Computed values

| Formula | Space group | System | Theory | Result |
|---|---|---|---|---|
| SrHfGeO5 | C2/c | T = 300 K | r2SCAN | third- to second-order force ratio F3/F2 in percent at classical thermal displacements 15; four-phonon scattering as a percentage of all scattering of heat-carrying phonons 18; off-diagonal contribution to lattice thermal conductivity in percent 16 |
| Cu9O8(O2) | P-1 | - | r2SCAN+U+rVV10 | largest site-resolved magnetic moment 0.64 μB; magnetic polarization J 0.00 T; magnetic energy difference ΔE = E_other − EFM (lowest-energy other order) -49 meV per magnetic atom |
| FeAuF6 | R-3 | - | r2SCAN+U | E_above_hull 88 meV/atom; theoretical density 5.66 g/cm^3; formation energy with SOC -1.826 eV per atom |
| Tl2CrCl5 | P4/mmm | - | HSE06 | calculated minimum direct band gap 2.62 eV; calculated band-gap energy (incl. SOC) 2.59 eV |